Simulation summary

| crystal | symmetry | system | functional | result |
|---|---|---|---|---|
| AgLi3Np2S6 | #12 | - | DFT (r2SCAN) | ΔE_hull 26 meV/atom; atomization energy per atom 4.35 eV per atom; density 5.48 g/cm³; energy of formation including the spin-orbit interaction -1.507 eV per atom |
| Au2CaGe2Sc | #164 | - | hybrid DFT (HSE06) | average DOS within approximately ±0.2 eV of the Fermi level 0.349 states/eV per atom |
| MoS6TaV2 | #146 | under 5 GPa pressure | DFT (r2SCAN) | minimum optical phonon frequency ω_min at the Γ point (imaginary modes negative) 66.39 cm⁻¹ |
| V2AlC MAX phase | P63/mmc | dilute F solute on C's site | DFT (r2SCAN) | enthalpy of solution at saturation 4.11 eV; volume change 1.2 Å³ per solute atom |
| In5Ir | #140 | - | Meep, on r2SCAN | wire-grid extinction ratio (ER) at λ = 248 nm 23.5 dB; 248 nm transmittance as a wire-grid polarizer 54 % |
| Amm2 BaTiO3(100) on Pa-3 RuTe2(100) | - | - | r2SCAN+rVV10 | work of separation W_sep 0.489 J/m^2; shortest nearest-neighbour distance across the interface 2.88 Å; interface dipole barrier 0.292 eV |
| BaFLaSe2 | #129 | - | r2SCAN+rVV10 | ∂Eg/∂p -59.0 meV/GPa; calculated change in band gap per unit volumetric strain 2.93 eV; calculated change in the smallest direct energy gap per unit volumetric strain 2.93 eV; K 49.7 GPa |
| AgC3N2H6S | #2 | - | r2SCAN+rVV10 | highest phonon frequency ω_max 3497 cm⁻¹; maximum longitudinal phonon frequency at the Gamma point 3497 cm⁻¹; arithmetic mean of the phonon frequencies 1087 cm⁻¹; Debye temperature ΘD based on the mean phonon frequency ⟨ω⟩ 2085 K; largest frequency gap in the phonon band structure 825 cm⁻¹; zero-point vibrational energy 202.2 meV/atom |